First-principles data

Au₅BaGe₂ in Immm, #71 | DFT (r2SCAN) | Ge quadrupolar coupling magnitude 46.4 MHz | highest nuclear quadrupole resonance frequency of germanium 7.40 MHz
Co₂VTi₃ in P4/mmm, #123 | DFT (r2SCAN) | Co quadrupolar coupling magnitude 18.9 MHz | highest nuclear quadrupole resonance frequency of cobalt 4.05 MHz
HfTl₂I₄Cl₂ in C2/m, #12 | r2SCAN+rVV10 | Cl quadrupolar coupling magnitude 7.45 MHz | highest nuclear quadrupole resonance frequency of chlorine 3.77 MHz
t-HfO₂ | DFT (r2SCAN) | O quadrupolar coupling magnitude 0.532 MHz | highest nuclear quadrupole resonance frequency of oxygen 0.158 MHz
Na3Li2IO6 in C2/m | DFT (r2SCAN) | I quadrupolar coupling magnitude 48.3 MHz | highest nuclear quadrupole resonance frequency of iodine 14.5 MHz
C₁₃H₁₃BrO₄S in P-1, #2 | r2SCAN+rVV10 | Br quadrupolar coupling magnitude 545 MHz | highest nuclear quadrupole resonance frequency of bromine 273 MHz
CuNi₁₄Ta in P4/mmm, #123 | DFT (r2SCAN) | Cu quadrupolar coupling magnitude 0.664 MHz | highest nuclear quadrupole resonance frequency of copper 0.332 MHz
Ir₃TiNa₃S₈ in R-3m, #166 | DFT (r2SCAN) | Ti quadrupolar coupling magnitude 3.23 MHz | highest nuclear quadrupole resonance frequency of titanium 0.692 MHz
GaSc₄N₂S in P-6m2, #187 | DFT (r2SCAN) | N quadrupolar coupling magnitude 0.078 MHz | highest nuclear quadrupole resonance frequency of nitrogen 0.058 MHz | Vzz at the S nucleus 3.51 ×10²¹ V/m² | electric field gradient asymmetry η at the sulfur nucleus 0.00 | S quadrupolar coupling magnitude 5.90 MHz | highest nuclear quadrupole resonance frequency of sulfur 2.95 MHz
SrCa2Au3 in Cmmm | DFT (r2SCAN) | Ca quadrupolar coupling magnitude 0.493 MHz | highest nuclear quadrupole resonance frequency of calcium 0.104 MHz
Pt2Zn4GaAl in P-6m2 | DFT (r2SCAN) | Al quadrupolar coupling magnitude 21.1 MHz | highest nuclear quadrupole resonance frequency of aluminum 6.34 MHz
CaNF in C2/m, #12 | DFT (r2SCAN) | N quadrupolar coupling magnitude 0.808 MHz | highest nuclear quadrupole resonance frequency of nitrogen 0.714 MHz | Vzz at the F nucleus -1.33 ×10²¹ V/m² | electric field gradient asymmetry η at the fluorine nucleus 0.18